Simulation summary

Within revPBE+D3, monoclinic Sn₂P₂Se₆ (P2₁/c) is found to have a ΔEf of -0.25 eV/atom.

Within PBEsol, monoclinic MnFe₄Pt₂Ni (Pm) (remark: doubtful: it relaxed to a cell whose proportions differ from the given one's by over 8%) is found to have a ΔEf of -0.05 eV/atom.

orthorhombic CuRhO₃ (Cmmm) was studied in r2SCAN+U, where its ΔEf equals -0.89 eV/atom.

monoclinic La₃Cu₄Ge₂ (C2/m) was studied in r2SCAN, where its ΔEf equals -0.52 eV/atom.

Within r2SCAN+U, triclinic NaCo₂As₃O₁₀ (P-1) is found to have a ΔEf of -1.53 eV/atom.

Within r2SCAN, rhombohedral Sc₂OS (R3m) is found to have a ΔEf of -2.53 eV/atom.

Within r2SCAN, hexagonal Ta₄CN₃ (P-6m2) is found to have a ΔEf of -1.09 eV/atom.

Within r2SCAN, cubic Ca₆Mg₂O (Fm-3m) is found to have a ΔEf of -0.69 eV/atom.

NbMoO2 (Pm) was studied in r2SCAN, where its ΔEf equals -1.84 eV/atom.

Within r2SCAN+rVV10, tetragonal CsRbIn₂Cl₈ (I-4) is found to have a ΔEf of -1.76 eV/atom.

hexagonal TiV₄AlC₂ (P-6m2) was studied in HSE06, where its ΔEf equals -0.52 eV/atom.

Ti2VSi3 (Amm2) was studied in LDA, where its ΔEf equals -0.54 eV/atom.